DFT results

We ran r2SCAN with HSE06 band edges on an oxygen self-interstitial in La2O2(SO4) (lanthanum oxysulfate) (C2/c) (in the growth that favours it most) and found that its defect formation energy at mid-gap is 1.79 eV.

When Ag2Sc2USe6 (C2/m) is calculated with HSE06 hybrid DFT, the calculated Eg (direct) is 2.23 eV.

When Y4Mg3In14Sn3N24 (P3) is calculated with r2SCAN meta-GGA, the E_form is -0.43 eV/atom.

We ran MS0 on a neutral oxygen-site vacancy (site 1 of 4) in β-mercury tetraborate (48-atom cell) (remark: doubtful) and found that its net spin magnetization integrated over the cell is 0.129 μB and its largest atomic spin magnetic moment is 0.077 μB.